Simulation summary

| compound | space group | functional | result |
|---|---|---|---|
| KInTe2 | I4/mcm | PET-OMAD-S (machine-learned potential) | unit-cell volume 532.4 Å³; number of atoms in the cell 16 |
| RhZn2Al | #119 | PET-OMat-S (machine-learned potential) | cell volume 112.7 Å³; number of formula units Z 2 |
| TlSe-type thallium indium selenide | - | PET-MAD-S 1.6 (machine-learned potential) | unit cell volume 462.1 Å³; number of atoms in the cell 16 |
| In4ScAlAs5N | #156 | r2SCAN | unit-cell volume (Z = 1) 302.1 Å³ |
| Ag3Hg2In3Te8 | #81 | r2SCAN+rVV10 | cell volume 540.2 Å³; number of formula units Z 1; volume per atom 33.76 Å³ |
| Ru2FeSi | #225 | r2SCAN | volume of the unit cell (Z = 4) 202.6 Å³ |
| Co6Sn5Al | #65 | PBEsol | unit-cell volume (24 atoms) 344.4 Å³; volume per atom 14.35 Å³ |
| Li2AgAuGa4O8 | P2/m | r2SCAN | cell volume 165.9 Å³; number of atoms in the cell 16; volume per atom 10.37 Å³ |
| Ru2N | #166 | PBEsol | unit-cell volume (hexagonal axes, 9 atoms) 97.15 Å³ |
| MgYRh2Ge2 | #164 | MS0 | unit cell volume 103.6 Å³; number of formula units Z 1 |
| β-ZrSi | Cmcm | HSE12s | volume of the unit cell (Z = 4) 139.4 Å³ |
| Al8NP7 | P-4m2 | PET-MAD-S 1.6 (machine-learned potential) | cell volume V 303.1 Å³; number of formula units Z 1 |
| PbAu2O4 | #88 | r2SCAN | unit-cell volume 402.4 Å³; number of atoms in the cell 28 |
| Ca4AuSb3 | #162 | r2SCAN | volume of the conventional unit cell 786.0 Å³; number of formula units Z 3 |
| NbSe2Br2 | #12 | r2SCAN+D4 | cell volume 524.6 Å³; number of formula units Z 4 |
| BST 50/50 | #123 | PBEsol | unit cell volume 122.4 Å³; number of atoms in the cell 10; volume per atom 12.24 Å³ |
| TiZr5N6 | #123 | PBEsol | cell volume (12 atoms) 137.3 Å³ |
| TlPbO2Cl | #12 | HSE06 | conventional cell volume (20 atoms) 418.8 Å³ |
| TlGeSe3 | Cc | r2SCAN+rVV10 | unit cell volume (Z = 8) 1144 Å³ |
| La2Co2PbGe3Si2 | #8 | PBEsol | unit cell volume (Z = 4) 748.3 Å³; volume per atom 18.71 Å³ |
| MgCdZnO3 | #44 | optPBE-vdW | unit cell volume (12 atoms) 165.2 Å³ |
| LiCu3SiTe2Se2 | Pnma | r2SCAN | volume of the unit cell 772.6 Å³; number of atoms in the cell 36 |
| tantalum trialuminide | #221 | PET-OMAD-S (machine-learned potential) | cell volume V (4 atoms) 62.54 Å³ |
| MnAl2O4 spinel | Fd-3m | r2SCAN+U | cell volume V 553.3 Å³; number of atoms in the cell 56 |